First-principles data

ZrNbSb (space group I4/mmm) by DFT-r2SCAN => cell volume V 254.4 Å³, number of formula units Z 4, volume per atom 21.20 Å³